First-principles data

Crystal; Symmetry; Theory; Remark; Result
InMnI3; C2/m; DFT-r2SCAN; not the ground state; total spin moment 5.0 μB per formula unit
hexagonal PdCo; P-6m2, #187; DFT-PBE; -; total magnetic moment 2.23 μB/formula unit
CuMg3O4; Pm-3m; r2SCANh; the magnetic order is undecided; magnetic moment 0.00 μB per formula unit
B2 MnNi; Pm-3m, #221; rSCAN; -; total magnetic moment per formula unit 4.75 μB
anti-rutile Ti2N; -; DFT-r2SCAN; -; net moment 0.00 μB per formula unit
hexagonal Mg5FeY3; P-62m, #189; DFT-PBEsol; not the ground state; magnetic moment per formula unit 2.89 μB
Hf3TiPt4Sn4; P-43m; DFT-r2SCAN; -; total spin moment 0.00 μB/formula unit
MoCu3S4; P-43m; DFT-PBEsol; -; total spin moment 0.47 μB per formula unit
CdNi3F8; R-3; r2SCAN+U; the magnetic order is undecided; net moment 2.00 μB/formula unit
rhombohedral LiSbF6; R-3, #148; optB86b-vdW; -; magnetic moment per formula unit 0.00 μB
rhombohedral Ag2PtF; R3m, #160; DFT-r2SCAN; -; magnetic moment per formula unit 0.00 μB
TiIr3Te6; P-31c; DFT-r2SCAN; -; total spin moment 1.15 μB per formula unit
Ca2CrWO6; C2/m; DFT-r2SCAN; -; total magnetic moment per formula unit 2.0 μB
cubic PaNiF6; Fm-3m, #225; r2SCAN+U; -; total magnetic moment 3.00 μB/formula unit
orthorhombic Ti2OF4; Immm, #71; DFT-r2SCAN; -; total magnetic moment 0.00 μB per formula unit
CrBO3; R-3c; DFT-PBEsol; other calculations of this phase find no net moment; net moment per formula unit 3.0 μB
hexagonal Cr3Mg2O8; P6_3mc, #186; r2SCAN+U; -; net magnetic moment 6.00 μB per formula unit
monoclinic VPuO5; C2/c, #15; DFT-r2SCAN; -; magnetic moment per formula unit 3.00 μB
monoclinic Ti2SeS2; P2_1, #4; r2SCAN+rVV10; the magnetic order is undecided; magnetic moment per formula unit 0.00 μB
triclinic Cr4Mn3LaO12; P1, #1; r2SCAN+U; the magnetic order is undecided; total spin moment 0.00 μB/formula unit
cubic perovskite SnCsF3; -; DFT-r2SCAN; -; net moment 0.00 μB/formula unit
rhombohedral Sn2Ni3Mg2; R3m, #160; DFT-r2SCAN; -; total magnetic moment 0.00 μB per formula unit
GdHgPb; P63/mmc; DFT-PBE; another spin order may be lower; magnetic moment 7.17 μB/formula unit
NiScRhO5; I4/mmm; r2SCAN+U; -; net magnetic moment 1.00 μB/formula unit